Simulation summary

LaPtGe in I41md | PET-OMat-S (machine-learned potential) | cell volume V 281.2 Å³ | number of atoms in the cell 12 | volume per atom 23.44 Å³
TiNb3Co2Si4 in C2 | PET-OMat-S (machine-learned potential) | cell volume V (20 atoms) 283.9 Å³